compound, symmetry, case, functional, result
Zr4CuZn, P4/mcc, -, DFT-r2SCAN, field gradient Vzz (Zr) -8.09 ×10²¹ V/m²; field gradient's asymmetry (Zr) 0.86; quadrupole coupling size (Zr) 34.4 MHz; highest NQR line (Zr) 9.32 MHz; field gradient Vzz (Cu) 1.57 ×10²¹ V/m²; field gradient's asymmetry (Cu) 0.00
Tl2S, P63/mmc, -, r2SCAN+rVV10, exfoliation energy 19.4 meV/Å²; depth of a free layer's highest filled level below the vacuum's 5.03 eV; net moment of a free layer 0 μB per nm²; calculated excess of a free layer's least direct gap over its band gap 0.00 eV; calculated excess of a free layer's band gap over the crystal's 2.03 eV
Sn3WP6O24, "R3, rhombohedral", at 300 K, DFT-r2SCAN, isochoric heat capacity 1.93 MJ/(m³ K)
La2CaBaTe4, "P2/m, monoclinic", -, r2SCAN+rVV10, calculated band gap 0.00 eV